First-principles data

When TiCu2Au3 in P4/mmm is calculated with DFT-r2SCAN, the ε2 at 3 eV excluding the intraband (Drude) term is 12 and the ε2 at 5 eV excluding the intraband (Drude) term is 6.3.
When HfCo4Cu in F-43m is calculated with DFT-r2SCAN, the ε2 at 3 eV excluding the intraband (Drude) term is 16 and the ε2 at 5 eV excluding the intraband (Drude) term is 9.3.
We ran DFT-r2SCAN on Hf5Ir3 in P63/mcm and found that its ε2 at 3 eV excluding the intraband (Drude) term is 17 and its ε2 at 5 eV excluding the intraband (Drude) term is 10.
We ran DFT-r2SCAN on Ta5Al3 in Cmmm and found that its ε2 at 3 eV excluding the intraband (Drude) term is 18 and its ε2 at 5 eV excluding the intraband (Drude) term is 9.8.
We ran DFT-r2SCAN on MoNi5Cu2 in I4/mmm and found that its ε2 at 0.5 eV excluding the intraband (Drude) term is 60, its ε2 at 0.75 eV excluding the intraband (Drude) term is 61, its ε2 at 1 eV excluding the intraband (Drude) term is 77, its ε2 at 1.25 eV excluding the intraband (Drude) term is 57, its ε2 at 1.5 eV excluding the intraband (Drude) term is 52 and its ε2 at 2 eV excluding the intraband (Drude) term is 36.
We ran DFT-r2SCAN on TlCu6S4 in I4/mmm and found that its ε2 at 0.5 eV excluding the intraband (Drude) term is 6.9, its ε2 at 0.75 eV excluding the intraband (Drude) term is 8.1, its ε2 at 1 eV excluding the intraband (Drude) term is 4.4, its ε2 at 1.25 eV excluding the intraband (Drude) term is 7.2, its ε2 at 1.5 eV excluding the intraband (Drude) term is 0.62 and its ε2 at 2 eV excluding the intraband (Drude) term is 5.3.
We ran DFT-r2SCAN on BaPtAs2 in Cmcm and found that its ε2 at 0.5 eV excluding the intraband (Drude) term is 46, its ε2 at 0.75 eV excluding the intraband (Drude) term is 31, its ε2 at 1 eV excluding the intraband (Drude) term is 24, its ε2 at 1.25 eV excluding the intraband (Drude) term is 16, its ε2 at 1.5 eV excluding the intraband (Drude) term is 13 and its ε2 at 2 eV excluding the intraband (Drude) term is 12.
When Y2Ru2Al in Cmce is calculated with DFT-r2SCAN, the ε2 at 3 eV excluding the intraband (Drude) term is 15 and the ε2 at 5 eV excluding the intraband (Drude) term is 6.7.
We ran DFT-r2SCAN on Ag2Au4Sb in I4/mmm and found that its ε2 at 3 eV excluding the intraband (Drude) term is 8.4 and its ε2 at 5 eV excluding the intraband (Drude) term is 5.3.
We ran DFT-r2SCAN on Y3Ni2Ga9 in Immm and found that its ε2 at 3 eV excluding the intraband (Drude) term is 18 and its ε2 at 5 eV excluding the intraband (Drude) term is 10.
We ran DFT-r2SCAN on YRh3B2 in P6/mmm and found that its ε2 at 3 eV excluding the intraband (Drude) term is 13 and its ε2 at 5 eV excluding the intraband (Drude) term is 8.0.
When Ce2PO2 in P-3m1 is calculated with DFT-r2SCAN, the ε2 at 0.5 eV excluding the intraband (Drude) term is 4.2, the ε2 at 0.75 eV excluding the intraband (Drude) term is 1.6, the ε2 at 1 eV excluding the intraband (Drude) term is 1.2, the ε2 at 1.25 eV excluding the intraband (Drude) term is 1.1, the ε2 at 1.5 eV excluding the intraband (Drude) term is 4.8 and the ε2 at 2 eV excluding the intraband (Drude) term is 8.4.